* scandium oxide (Sc2O3) [C2/m, #12]: r2SCAN volume of the unit cell 240.5 Å³, number of formula units Z 4